Calculated properties

According to r²SCAN, BaCl2·H2O (Pnma) has a C44 of 0.4 GPa, a C55 of 9.7 GPa and a C66 of 12.8 GPa.
At the r²SCAN level, SrBiGaO4 (Cmcm) shows a C44 of 11.4 GPa, a C55 of 27.8 GPa and a C66 of 11.1 GPa.
According to r2SCAN+rVV10, C15H13NO (Cc) has a C46 of 2.1 GPa.
According to r²SCAN, BFKO4P (Cc) has a C46 of -0.3 GPa.
According to r²SCAN, the La-Pt-Au compound La3Pt8Au (R3m) has a C11 of 241 GPa, a C12 of 118 GPa, a C13 of 103 GPa, a C33 of 244 GPa, a C44 of 48.2 GPa and a C14 of -8.7 GPa.
At the r2SCAN+rVV10 and r2SCAN level, AsCuGa2Te2 (I-4m2) shows a C11 of 113 GPa, a C12 of 27.2 GPa, a C13 of 48.4 GPa, a C33 of 92.8 GPa, a C44 of 42.5 GPa and a C66 of 22.0 GPa.
At the r²SCAN level, MgTiIrZn (F-43m) shows a C11 of 184 GPa, a C12 of 128 GPa and a C44 of 81.1 GPa.
At the r2SCAN+rVV10 level, C7H10N2O5 (P21) shows a C11 of 27.5 GPa, a C12 of 10.6 GPa, a C13 of 11.2 GPa, a C22 of 42.0 GPa, a C23 of 12.9 GPa and a C33 of 110 GPa.
At the r²SCAN level, SmRh3B (Pm-3m) shows a C11 of 344 GPa, a C12 of 113 GPa and a C44 of 72.7 GPa.
At the r2SCAN+rVV10 level, antiperovskite GeOSr3 (Pnma) shows a C11 of 94.6 GPa, a C12 of 20.6 GPa, a C13 of 31.1 GPa, a C22 of 103 GPa, a C23 of 30.2 GPa and a C33 of 99.9 GPa.
At the r²SCAN level, weberite-type O7Sm3Ta (C2221) shows a C11 of 173 GPa, a C12 of 83.1 GPa, a C13 of 104 GPa, a C22 of 278 GPa, a C23 of 117 GPa and a C33 of 312 GPa.
According to r²SCAN, barium tungsten oxide-II has a C44 of 29.3 GPa, a C55 of 22.1 GPa, a C66 of 42.5 GPa, a C15 of -12.6 GPa, a C25 of -17.6 GPa and a C35 of -23.7 GPa.